First-principles data

Calculations on the (100) face of tetragonal copper indium aluminum sulfide (Cu2InAlS4) (I-42m) (top layer 2 S, then Cu2InAl) with DFT (r2SCAN) yield a surface energy per unit area of 1.0 J/m2.